First-principles data

DFT (r2SCAN) predicts that BeCu2S4Si [I-42m] (T/K = 300) has a κph ∥ a of 10 W m-1 K-1, a κL,b of 10 W m-1 K-1 and a lattice part of the thermal conductivity along c of 9.2 W m-1 K-1.
DFT (r2SCAN) predicts that Cr3Cu2HfSe8 [R-3m] (T/K = 300) (remark: metallic, and in good metals electrons carry most of the heat; the lattice part leaves out scattering by electrons, so may be too high) has a κph ∥ a of 5.4 W m-1 K-1, a κL,b of 5.4 W m-1 K-1 and a lattice part of the thermal conductivity along c of 4.5 W m-1 K-1.
DFT (r2SCAN) predicts that CuRhSiS4 [Imma] (at 300 K) has a κph ∥ a of 14 W m-1 K-1, a κL,b of 14 W m-1 K-1 and a lattice part of the thermal conductivity along c of 14 W m-1 K-1.
r²SCAN+rVV10 gives Ba2CaSrTe4 [P2/m] (T/K = 300) a lattice heat conductivity of 4.5 W m-1 K-1, an isotopically pure κph of 4.6 W m-1 K-1, a lattice thermal conductivity of a polycrystal with 100 nm grains of 3.0 W m-1 K-1, a lattice component of thermal diffusivity of 4.3 mm²/s, a CV/V of 1.05 MJ/(m³ K) and a heat-capacity-weighted mean anharmonic linewidth relative to frequency (%) of 1.3.
r²SCAN+rVV10 gives BaMnSe3Sr [Pnma] (T/K = 300) a lattice heat conductivity of 1.5 W m-1 K-1, an isotopically pure κph of 1.5 W m-1 K-1, a lattice thermal conductivity of a polycrystal with 100 nm grains of 1.2 W m-1 K-1, a lattice component of thermal diffusivity of 1.0 mm²/s, a CV/V of 1.41 MJ/(m³ K) and a heat-capacity-weighted mean anharmonic linewidth relative to frequency (%) of 1.6.
DFT (r2SCAN) gives Ag2Cr2MnS6 [C2/m] (T/K = 300) a lattice heat conductivity of 6.2 W m-1 K-1, an isotopically pure κph of 6.2 W m-1 K-1, a lattice thermal conductivity of a polycrystal with 100 nm grains of 5.0 W m-1 K-1, a lattice component of thermal diffusivity of 3.4 mm²/s, a CV/V of 1.80 MJ/(m³ K) and a heat-capacity-weighted mean anharmonic linewidth relative to frequency (%) of 2.9.
DFT (r2SCAN) gives Ba2HO3Sc [I4mm] (T/K = 600) a lattice heat conductivity of 2.7 W m-1 K-1, an isotopically pure κph of 2.7 W m-1 K-1, a lattice thermal conductivity of a polycrystal with 100 nm grains of 2.0 W m-1 K-1, a lattice component of thermal diffusivity of 1.2 mm²/s, a CV/V of 2.31 MJ/(m³ K) and a heat-capacity-weighted mean anharmonic linewidth relative to frequency (%) of 7.7.
DFT (r2SCAN) gives InLiMo2O8 [C2/c] (T/K = 600) a κph ∥ a of 2.0 W m-1 K-1, a κL,b of 1.9 W m-1 K-1 and a lattice part of the thermal conductivity along c of 2.6 W m-1 K-1.